Task: estimate the r²SCAN result for the (001) Ba4P2S surface in Pnma, No. 62 (remark: on (001), with the saddle 0.04 eV below the gas).
Answer: activation barrier Ea for dissociative adsorption of H2(g) calculated with the r2SCAN functional 0 eV

Task: estimate the r²SCAN result for the (010) CuInS2 surface in Pna21, No. 33 (remark: on (010), next to In and S).
Answer: activation barrier Ea for dissociative adsorption of H2(g) calculated with the r2SCAN functional 0.86 eV, Ea(H2* dissociation, r2SCAN) 0.92 eV, energy of the H2 dissociation transition state with the r2SCAN functional 0.86 eV and r2SCAN energy of H2 fragments coadsorbed on neighboring sites -0.01 eV

Task: estimate the r²SCAN result for the (100) OTi3Zn surface in Pm-3m, No. 221 (remark: on the Ti2O side of (100), with the saddle 0.13 eV below the gas).
Answer: activation barrier Ea for dissociative adsorption of H2(g) calculated with the r2SCAN functional 0 eV